First-principles data

1. B₂Nb₂Ru₅Zr (space group Cmmm, orthorhombic): r2SCAN Re(ε) at 633 nm 23, imaginary part of the dielectric constant at a wavelength of 633 nm 34
2. La2Cu2Zn (space group C2/c): r2SCAN Re(ε) at 633 nm -12, imaginary part of the dielectric constant at a wavelength of 633 nm 17
3. N₂SiTi₄Zn (space group P6̄m2, hexagonal): r2SCAN Re(ε) at 633 nm -0.43, imaginary part of the dielectric constant at a wavelength of 633 nm 17
4. N₃Sc₄Zn (space group P6₃/mmc, hexagonal): r2SCAN Re(ε) at 633 nm -0.24, imaginary part of the dielectric constant at a wavelength of 633 nm 3.5
5. AlPt₂Zn (space group I4/mmm, tetragonal): r2SCAN Re(ε) at 633 nm -5.0, imaginary part of the dielectric constant at a wavelength of 633 nm 9.1
6. In₃Mg₃Ni₂Pt (space group P6̄2m, hexagonal): r2SCAN Re(ε) at 633 nm -2.1, imaginary part of the dielectric constant at a wavelength of 633 nm 20
7. In₄MgS₈Sn (space group R3m, rhombohedral): r2SCAN Re(ε) at 633 nm 7.5, imaginary part of the dielectric constant at a wavelength of 633 nm 0.80
8. La4Ni3Si (space group Pmm2): r2SCAN Re(ε) at 633 nm 1.2, imaginary part of the dielectric constant at a wavelength of 633 nm 22
9. AuLaPd₂ (space group P4/mmm, tetragonal): r2SCAN Re(ε) at 633 nm 0.89, imaginary part of the dielectric constant at a wavelength of 633 nm 17
10. La2PdAu3Ga4 (space group P-4m2): r2SCAN Re(ε) at 633 nm -5.5, imaginary part of the dielectric constant at a wavelength of 633 nm 17
11. Cu₄PdPt₄ (space group I4/mmm, tetragonal): r2SCAN Re(ε) at 633 nm -15, imaginary part of the dielectric constant at a wavelength of 633 nm 17
12. AgSe₂ (space group C2/m, monoclinic): r2SCAN+rVV10 Re(ε) at 633 nm 0.52, imaginary part of the dielectric constant at a wavelength of 633 nm 11